DFT results

orthorhombic indium gallium arsenide (In2GaAs3) (space group Imm2) was studied in PET-OMAD-S (machine-learned potential), where its unit cell volume (12 atoms) equals 315.7 Å³ and its volume per atom equals 26.31 Å³.
BaMg3La2 (space group P4/mmm) was studied in MACE-MPA-0 (machine-learned potential), where its unit cell volume (6 atoms) equals 203.9 Å³ and its volume per atom equals 33.98 Å³.
orthorhombic indium aluminum arsenide (In2AlAs3) (space group Imm2) was studied in GGA-PBEsol, where its unit cell volume (12 atoms) equals 314.6 Å³.
Within PET-OMat-S (machine-learned potential), monoclinic palladium iridium platinum germanide (Pd3IrPt2Ge3) (space group Pm) is found to have a unit cell volume (9 atoms) of 140.6 Å³.
ZrHf3O8 (space group P-4m2) was studied in GGA-PBE, where its unit cell volume equals 172.6 Å³, its number of atoms in the cell equals 12 and its volume per atom equals 14.38 Å³.
Within r²SCAN, trigonal beryllium mercury zinc selenide (Be3Hg2ZnSe6) (space group P3m1) is found to have a unit cell volume of 262.3 Å³ and a number of formula units Z of 1.
Within PET-OMat-S (machine-learned potential), tetragonal Ti-Ru-Pd-Ga compound TiRuPdGa (space group I-4m2) is found to have a unit cell volume of 117.1 Å³ and a number of formula units Z of 2.
Within r²SCAN, zinc blende ZnS is found to have a unit cell volume (Z = 4) of 156.5 Å³.
monoclinic lutetium mercury selenide (Lu2HgSe4) (space group P2/m) was studied in r2SCAN+rVV10, where its unit cell volume equals 192.8 Å³ and its number of formula units Z equals 1.
hexagonal manganese gold silicide (Mn2Au3Si) (space group P6_3/mmc) was studied in r²SCAN, where its unit cell volume equals 203.2 Å³, its number of formula units Z equals 2 and its volume per atom equals 16.93 Å³.
Within r²SCAN, rhombohedral copper palladium selenide (CuPd3Se6) (space group R3) is found to have a unit cell volume (hexagonal axes) of 601.2 Å³ and a number of atoms in the cell of 30.
La4Pd12Cu (space group Im-3m) was studied in r²SCAN, where its unit cell volume (Z = 2) equals 629.0 Å³.
Within OFR2, Ta3Mo (space group Immm) is found to have a unit cell volume (Z = 2) of 137.1 Å³ and a volume per atom of 17.14 Å³.
Within r²SCAN, monoclinic Na4H2O2BrCl (space group Pm) is found to have a unit cell volume of 158.6 Å³ and a number of formula units Z of 1.
Within r2SCAN+SOC, CaPdAgGa (space group R3m) is found to have a unit cell volume (hexagonal axes, Z = 3) of 251.3 Å³.
Within SG4, tetragonal Zr-Pd-Ga compound ZrPd5Ga (space group P4/mmm) is found to have a unit cell volume (7 atoms) of 110.5 Å³.
Within r²SCAN, rhombohedral ScCr(BO3)2 (space group R-3) is found to have a unit cell volume (hexagonal axes, 30 atoms) of 279.9 Å³ and a volume per atom of 9.330 Å³.
Within TPSS, A15 Nb3In is found to have a unit cell volume (8 atoms) of 148.5 Å³.
triclinic Cu4Hg2SiGeS4Se4 (space group P1) was studied in HSE, where its unit cell volume (16 atoms) equals 342.4 Å³ and its volume per atom equals 21.40 Å³.
Within LDA, orthorhombic Ni-Cu-Au-In compound Ni4CuAuIn6 (space group Immm) is found to have a unit cell volume of 417.8 Å³ and a number of atoms in the cell of 24.
RbK5H6 (space group C2/m) was studied in r²SCAN, where its unit cell volume equals 560.9 Å³ and its number of formula units Z equals 2.
orthorhombic Al2BiSbO8 (space group Immm) was studied in MACE-MPA-0 (machine-learned potential), where its unit cell volume (24 atoms) equals 267.4 Å³ and its volume per atom equals 11.14 Å³.
cubic Na-Ag-Pb compound Na2AgPb (space group F-43m) was studied in GGA-PBEsol, where its unit cell volume equals 367.4 Å³ and its number of formula units Z equals 4.
Within HSE, triclinic silver zinc indium sulfide (AgZn3InS5) (space group P1) is found to have a unit cell volume of 435.4 Å³, a number of atoms in the cell of 20 and a volume per atom of 21.77 Å³.
monoclinic Fe2Pt2PdMn2Ni (space group C2/m) was studied in PET-OMat-S (machine-learned potential), where its unit cell volume equals 219.7 Å³ and its number of atoms in the cell equals 16.
orthorhombic chromium manganese carbide (Cr2MnC) (space group Cmcm) was studied in r²SCAN, where its unit cell volume (16 atoms) equals 163.2 Å³ and its volume per atom equals 10.20 Å³.
monoclinic Sr-Pd-Ag compound Sr2Pd2Ag (space group C2/c) was studied in HSE, where its unit cell volume (Z = 4) equals 499.0 Å³.
cubic aluminum indium nitride (Al3InN4) (space group P-43m) was studied in PET-OMat-S+D3(BJ) (machine-learned potential), where its unit cell volume equals 92.79 Å³ and its number of formula units Z equals 1.
Within GGA-PBEsol, Ga5Sb2AsTe3 (space group Pmm2) is found to have a unit cell volume of 314.5 Å³ and a number of atoms in the cell of 11.
Within HSE, orthorhombic bismuth tungsten oxide (Bi2WO6) (space group Aea2) is found to have a unit cell volume of 508.3 Å³ and a number of formula units Z of 4.
trigonal InGa3Se3S (space group P3m1) was studied in PBE+D3(BJ), where its unit cell volume (8 atoms) equals 198.4 Å³ and its volume per atom equals 24.80 Å³.
Within GGA-PBEsol, ZnFeO2 (space group P4/mmm) is found to have a unit cell volume (4 atoms) of 39.44 Å³ and a volume per atom of 9.861 Å³.